{"formula": "IrSb₂", "sg": "Pnnm, orthorhombic", "xc": "DFT-r2SCAN", "volume-normalised absorption cross-section of a small spherical particle in water over 400–700 nm [μm²/μm³]": 6.5, "volume-normalised absorption cross-section of a small spherical particle in water over 700–1350 nm [μm²/μm³]": 4.9}
{"formula": "Y₃ScSe₄", "sg": "Cmmm, orthorhombic", "xc": "DFT-r2SCAN", "volume-normalised absorption cross-section of a small spherical particle in water over 400–700 nm [μm²/μm³]": 52, "volume-normalised absorption cross-section of a small spherical particle in water over 700–1350 nm [μm²/μm³]": 5.5}
{"formula": "Sr₂Rh₄Bi₃", "sg": "Cmce, orthorhombic", "xc": "DFT-r2SCAN", "volume-normalised absorption cross-section of a small spherical particle in water over 400–700 nm [μm²/μm³]": 22, "volume-normalised absorption cross-section of a small spherical particle in water over 700–1350 nm [μm²/μm³]": 6.1}
{"formula": "BaCaRh₂In₄", "sg": "Amm2, orthorhombic", "xc": "DFT-r2SCAN", "volume-normalised absorption cross-section of a small spherical particle in water over 400–700 nm [μm²/μm³]": 19, "volume-normalised absorption cross-section of a small spherical particle in water over 700–1350 nm [μm²/μm³]": 6.1}